## MgCdZn3Te5 in R3m
HSE06 results
calculated electronic band gap: 1.98 eV

## Sr2OTe in P4/nmm
LDA results
remark: doubtful: it includes the strain energy of another functional's geometry
formation energy from the elements: -2.40 eV per atom

## BaMo3O10 in P21/c, monoclinic, potassium substituting for barium (K_Ba)
r2SCAN with HSE06 band edges results
remark: further charges may be stable
charge-state transition level (3+/-) referenced to the VBM: 1.37 eV
charge-state transition level (3+/-) under the CBM: 2.39 eV

## LiSrNpO5 in C2/c, monoclinic
HSE06 results
calculated smallest valence-to-conduction band separation at the same k-point: 3.06 eV
calculated band gap with SOC: 2.69 eV
calculated direct gap Eg,dir with spin-orbit coupling included: 2.69 eV

## SeO in Ama2, orthorhombic
LDA results
directionally averaged hole effective mass (harmonic mean): 0.582 mₑ

## Sr2MnOS3 in P1
r²SCAN results
D_calc: 3.54 g/cm3
ΔE vs. competing phases: 54 meV/atom
crystal binding energy relative to isolated atoms: 4.66 eV per atom

## GdAl3(0001) slab in R-3m, rhombohedral, Gd-terminated, with 3 Al beneath
r²SCAN results
surface energy per unit area: 1.33 J/m²

## Y3Ni2Ga7 in Cmmm, orthorhombic
r²SCAN results
bulk modulus B0: 94 GPa

## AgZnSb in Aem2, orthorhombic
r²SCAN results
ε2^inter(0.5 eV): 5.7
ε2^inter(0.75 eV): 9.4
ε2^inter(1 eV): 9.1
ε2^inter(1.25 eV): 9.3
ε2^inter(1.5 eV): 12
ε2^inter(2 eV): 29

## TlFeF6 in R-3
GGA-PBEsol results
maximum local spin moment: 3.872 μ_B

## sapphire (Al2O3), yttrium-yttrium pair (Y_Al–Y_Al)
r²SCAN results
charge-state transition level (2+/+) referenced to the VBM: -0.36 eV
charge-state transition level (+/0) referenced to the VBM: 0.08 eV
acceptor ionization energy (0/-): 7.04 eV

## Co4ZnGa5 in P4/mmm
r²SCAN results
volume: 12.4 Å³ per atom

## melt-quenched amorphous Si–Te (19 at.% Si and 81 at.% Te)
r2SCAN+rVV10 results
remark: a learned potential made the glass
material density: 4.99 g/cm3

## InAl(BO3)2(10-14) slab in R-3, rhombohedral
r²SCAN results
surface ionization energy: 7.54 eV

## Mg3GeN in Pm-3m, cubic
PET-MAD-S 1.6 (machine-learned potential) results
lowest ω_opt(Γ) (< 0 if imaginary): 156.9 cm⁻¹

## MgCdSe2 in P3m1, trigonal, in the MgZnSe2 lattice
r²SCAN results
calculated minimum vertical band gap: 2.231 eV